First-principles data

compound, space group, case, method, remark, result
Ba₃Ti₂S₆ (barium titanium sulfide), "I4/mmm, no. 139", -, optPBE-vdW, -, cell volume per atom 26 Å³/atom
SrLu2O4, Fd-3m, at 300 K, r2SCAN, -, phonon thermal conductivity (κ_ph) 12 W m-1 K-1; phonon thermal conductivity of the isotopically pure crystal 12 W m-1 K-1; κ_lat (grain size 100 nm) 5.8 W m-1 K-1; lattice thermal diffusivity 5.7 mm²/s; isochoric heat capacity per unit volume 2.18 MJ/(m³ K); mode-heat-capacity-weighted average anharmonic linewidth as a percentage of frequency 1.8
LiAgIn₂S₄ (lithium silver indium sulfide), "I4̄, no. 82", -, r2SCAN, -, bulk modulus −V(∂P/∂V) 47.8 GPa
Ag₅Se₂F, "Cm, no. 8", -, r2SCAN, -, absorption cross section per unit volume of a small sphere in water from 400 to 700 nm 12 μm²/μm³; absorption cross section per unit volume of a small sphere in water from 700 to 1350 nm 5.4 μm²/μm³
Li2PdTeO6, Pnn2, -, r²SCAN + spin-orbit coupling, -, r²SCAN bandgap including SOC 1.84 eV
SrHBr (strontium hydride bromide), "P4/nmm, no. 129", p-type transport, HSE06 + spin-orbit coupling, -, 600 K Seebeck coefficient when doped to 1e+18 carriers per cubic centimeter 636 μV/K; 600 K Seebeck coefficient when doped to 1e+19 carriers per cubic centimeter 439 μV/K; 600 K Seebeck coefficient when doped to 1e+20 carriers per cubic centimeter 259 μV/K; 600 K Seebeck coefficient when doped to 1e+21 carriers per cubic centimeter 147 μV/K
LaNbO4, Cmc21, -, r²SCANh, -, net magnetization 0.0 μ_B/atom
LiCaAs (lithium calcium arsenide), "P4/nmm, no. 129", (1 1 1) surface, r2SCAN, -, surface energy γ 0.8 J m⁻²
ZnAlCrS₄ (zinc aluminum chromium sulfide), "Imma, no. 74", "(1 1 0) surface, top layer a half layer of Zn, then 2 S", r2SCAN, -, theoretical forbidden gap width at the crystal surface 1.52 eV
Ca5Ge3H, Fmmm, "Bi substituting for Ge (9-fold site), 1 in 12", r²SCAN+SOC, doubtful: it includes the strain energy of another functional's geometry, substitutional energy -0.4 eV
Ta₂S₃ (tantalum sulfide), "P2₁/m, no. 11", "(2 0 1̄) surface, top layer S, then a half layer of S, a half layer of Ta and 2 Ta", r2SCAN, -, work function 4.8 eV
K₂Zn₃RhF₁₂ (potassium zinc rhodium fluoride), "C2/m, no. 12", -, r2SCAN, -, K 3p PDOS per atom integrated over occupied states 6.0; occupied K 3p band center relative to the Fermi level -11.98 eV; Zn 3d PDOS per atom integrated over occupied states 9.9; occupied Zn 3d band center relative to the Fermi level -3.63 eV; Rh 4d PDOS per atom integrated over occupied states 6.7; occupied Rh 4d band center relative to the Fermi level -3.54 eV
Mg₂Al₃CrS₈ (magnesium aluminum chromium sulfide), "R3̄m, no. 166", -, Boltzmann equation in r²SCAN, -, coherence fraction κ_C/(κ_P + κ_C) at 300 K from r2SCAN BTE calculations 3.45 %; mean fractional phonon linewidth ⟨Γ/ω⟩ at T = 300 K from r²SCAN 1.1 %
YBi₃V₄O₁₆ (yttrium bismuth vanadium oxide), "C222, no. 21", -, r2SCAN, -, NLO coefficient d_powder 1.39 pm/V; maximum SHG coefficient d for parallel pump and harmonic polarizations 1.89 pm/V; Miller's delta 0.022 pm/V
AlVO4, P2/c, -, rev-vdW-DF2+U, -, average electron effective mass 2.25 m₀
Bi4Ti3O12, Aea2, -, r2SCAN, signs depend on the cell's orientation, d33 (SHG) -16.4 pm/V; d32 (SHG) -2.74 pm/V; d31 (SHG) 0.53 pm/V